compound & space group & case & experiment & functional & remark & result \\
\hline
4H-CdBr$_{2}$ & - & - & CdBr2 (R-3m): refractive index 2.027 (at 589 nm, middle principal value) & r2SCAN+rVV10 shifted to the HSE06 gap & - & refractive index at long wavelengths 2.00; electronic permittivity 3.99; refractive index at 589 nm 2.05; birefringence at long wavelengths 0.029; birefringence at 589 nm 0.031; Abbe number 26 \\
orthorhombic LaAg$_{2}$Si$_{2}$ & Fmmm & - & - & r2SCAN+rVV10 & - & density of states within about 0.4 eV of the Fermi level 0.253 states/eV per atom \\
Ti2MnCo3 & Cmmm & - & - & DFT-r2SCAN & - & unscreened plasma energy of free electrons 3.67 eV; least unscreened plasma energy over polarisations 3.26 eV; lowest plasmon 15.89 eV; sunlight absorbed by an opaque piece 48 %; daylight through a 10 nm film 15 %; width of hyperbolic range 0.00 eV \\
cubic Be$_{4}$IrTl & F-43m & - & - & DFT-r2SCAN & - & formation energy 0.02 eV per atom \\
orthorhombic Ti$_{5}$VAg$_{8}$ & Cmmm & (001) biaxial strain, ε = -2.4% & - & DFT-PBEsol & not the ground state & longest distance from Ti to its first shell of neighbours 3.260 Å; strain normal to the (001) plane 1.432 % \\
monoclinic FrCl$_{4}$ & P2$_{1}$/c & - & - & r2SCAN+rVV10 & - & electrons per atom (filled shells, Cl 3p) 5.2; band centre from the valence band top (filled shells, Cl 3p) -1.84 eV \\
Fm-3m ThP(100) on Fm-3m Fe3Al(100) & - & - & - & r2SCAN+rVV10 & - & work of separation 2.70 J/m²; shortest distance across 2.39 Å; contact potential -1.10 eV \\
Fr3Be2F8 & R-3m & - & - & DFT-r2SCAN & - & mean field temperature 80 K; Curie Weiss temperature 80 K \\
rhombohedral K$_{3}$Na$_{3}$PuI$_{8}$ & R-3m & - & - & r2SCAN+U & - & mean Bader charge (K) 0.83 e; mean Bader charge (Na) 0.88 e; mean Bader charge (Pu) 1.42 e; mean Bader charge (I) -0.82 e \\
Co5Al3 & Cmmm & (110) surface, ending in CoAl over CoAl and 2 Co and, on the other side, ending in CoAl over 2 Co & - & DFT-r2SCAN & - & mean surface energy 2.52 J/m²; mean tensile surface stress averaged over directions 1.7 N/m \\
orthorhombic YCu$_{2}$ & Imma & - & - & DFT-r2SCAN & - & permittivity at 633 nm (ε1) -14; permittivity at 633 nm (ε2) 12 \\
hexagonal Hg & P6/mmm & - & - & DFT-r2SCAN & has imaginary modes; without LO-TO splitting & highest zone-center phonon frequency 60 cm⁻¹ \\
tetragonal BaMg$_{2}$Au$_{2}$ & I4/mmm & - & - & PET-OMAD-S (machine-learned potential) & - & bulk modulus 49 GPa \\
triclinic C$_{14}$H$_{14}$N$_{2}$NiO$_{5}$S$_{2}$ & P-1 & - & - & r2SCAN+rVV10 & - & nearest neighbours (Ni–O) 2.03 Å \\
orthorhombic Na$_{2}$GeClBr$_{3}$ & Immm & - & - & DFT-HSE06 & - & lowest optical phonon at the zone centre (negative if imaginary) -89.75 cm⁻¹ \\
triclinic CaLaMnSnO$_{6}$ & P1 & - & - & r2SCAN+U and HSE06 & signs depend on the cell's orientation & piezoelectric strain coefficient (d31) 0.0 pC/N; piezoelectric strain coefficient (d32) -0.4 pC/N; piezoelectric strain coefficient (d33) 0.2 pC/N; piezoelectric strain coefficient (d34) 0.0 pC/N; piezoelectric strain coefficient (d35) -2.1 pC/N; piezoelectric strain coefficient (d36) -1.3 pC/N \\